Cd7Te6I2 (#115) / r2SCAN+rVV10, averaged at 300 K / average hole effective mass 0.83 m_e
LuGaS2 (#160) / HSE / calculated E_g 1.7 eV